Simulation summary

Calculations on a GeH/BiTeBr van der Waals heterostructure with r2SCAN+rVV10 (remark: unreliable, as it has next to no gap) yield a binding energy between the layers of 7.11 meV/Å^2 and a van der Waals gap of 2.638 Å.

Calculations on a MoSe2/Bi2Te3 van der Waals heterostructure with r2SCAN+rVV10 yield a binding energy between the layers of 15.2 meV/Å^2, a van der Waals gap of 3.57 Å and an interface dipole of 0.00496 eV.

Calculations on a PdS2/WSe2 van der Waals heterostructure with r2SCAN+rVV10 yield a binding energy between the layers of 16.5 meV/Å^2, a van der Waals gap of 3.30 Å and an interface dipole of 0.00968 eV.

Calculations on a PbI2/HfS2 van der Waals heterostructure with r2SCAN+rVV10 yield a binding energy between the layers of 10.52 meV/Å^2, a van der Waals gap of 3.537 Å and an interface dipole of -0.075 eV.